Computed values

crystal, space group, system, theory, net magnetization [μB per atom]
rhombohedral HfCrSc2S6, R3, -, r²SCAN, 0.00
orthorhombic Zn2Co4Mn, Cmmm, -, r²SCAN, 1.50
tetragonal In2YCa2, P4/mbm, -, r²SCAN, 0.14
Hf4CrN4, I4/m, on the lattice of Hf4TiN4, HSE, 0.20